First-principles data

Task: estimate the PET-OMat-S (machine-learned potential) result for Au8Ge [I4/mmm].
Answer: conventional cell volume (18 atoms) 325.9 Å³

Q: What does PET-OMat-S (machine-learned potential) give for TaTi2N3 [R32]?
A: The conventional cell volume (hexagonal axes) is 183.4 Å³ and the number of formula units Z is 3.